Simulation summary

We ran r2SCAN meta-GGA on the (001) surface plane of AlOs4Ti2Sb (P4/mmm, tetragonal) and found that its E_surf is 2.71 J/m^2.

When the (110) surface of HgGa2SiP4 (I-4) is calculated with r2SCAN meta-GGA (remark: may be polar), the E_surf is 0.82 J/m^2.

We ran r²SCAN+rVV10 on the (01-1) surface of Y3Fe2Ru4 (P-1) and found that its E_surf is 2.21 J/m^2.

We ran r2SCAN meta-GGA on the (001) surface of Ni6TiO8 (Cmcm) and found that its E_surf is 1.07 J/m^2.

We ran r2SCAN meta-GGA on the (100) surface plane of SrZrO3 (strontium zirconate) (Pnma, orthorhombic) and found that its E_surf is 1.33 J/m^2.

When the (110) surface plane of MgNb2O6 (magnesium niobate) (P21/c, monoclinic) is calculated with r2SCAN meta-GGA, the E_surf is 0.86 J/m^2.

When the (10-11) surface of MgZn4Se5 (P3m1) is calculated with r²SCAN+rVV10, the E_surf is 0.60 J/m^2.

When the (001) surface plane of Zr3Y2Ge4 (Pnma, orthorhombic) is calculated with r²SCAN+rVV10, the E_surf is 1.77 J/m^2.

We ran r2SCAN meta-GGA on the (10-10) surface of Ca3AuIn3Ge2 (P-62m) (19.0 Å film) and found that its E_surf is 0.85 J/m^2.

When the (130) surface plane of ZnCd2Se3 (Imm2, orthorhombic) is calculated with r²SCAN+rVV10, the E_surf is 0.60 J/m^2.

When the (11-1) surface plane of In2Cu2SeS3 (C2, monoclinic) is calculated with r2SCAN meta-GGA, the E_surf is 0.49 J/m^2.

We ran r2SCAN meta-GGA on the (010) surface plane of ZrHf2N (Cmmm, orthorhombic) and found that its E_surf is 2.57 J/m^2.

When the (001) surface plane of michenerite (BiPdTe) (t_film = 10.0 Å) is calculated with GGA-PBEsol, the E_surf is 0.52 J/m^2.

When the (100) surface of Mg2Ru2P (P4/mbm) (9.0 Å film) is calculated with HSE06 hybrid DFT (remark: doubtful: it includes the strain energy of another functional's geometry), the E_surf is 1.92 J/m^2.

We ran GGA-PBEsol on the (100) surface plane of CoYSi (P4/nmm, tetragonal) (t_film = 7.8 Å) and found that its E_surf is 1.68 J/m^2.

When the (10-10) surface plane of Sn3Pd2IrLa3 (P-62m, hexagonal) (t_film = 13.1 Å) is calculated with r2SCAN meta-GGA, the E_surf is 1.09 J/m^2.

We ran r²SCAN+rVV10 on the (010) surface plane of Ag2SiS3 (Imm2, orthorhombic) and found that its E_surf is 0.37 J/m^2.

We ran r2SCAN meta-GGA on the (001) surface plane of Cu3Ir18Ta19 (P4/nmm, tetragonal) and found that its E_surf is 1.85 J/m^2.

When the (011) surface of Ni2GeSi (P21/m) (no spin) is calculated with r²SCAN+rVV10, the E_surf is 1.77 J/m^2.

We ran GGA-PBEsol on the (11-1) surface plane of SnCoLa4 (C2/m, monoclinic) (nonmagnetic calculation) and found that its E_surf is 0.85 J/m^2.

When the (010) surface plane of Al3BN4 (Cm, monoclinic) is calculated with r2SCAN meta-GGA, the E_surf is 1.91 J/m^2.

When the (22-1) surface plane of TiHfZn2N4 (Pc, monoclinic) is calculated with r2SCAN meta-GGA (remark: may be polar), the E_surf is 1.81 J/m^2.

We ran r2SCAN meta-GGA on the (011) surface plane of BaY2F8 (BYF) (I222, orthorhombic) and found that its E_surf is 0.59 J/m^2.

When the (321) surface plane of A15 GaNb3 (Pm-3n, cubic) is calculated with GGA-PBEsol, the E_surf is 2.28 J/m^2.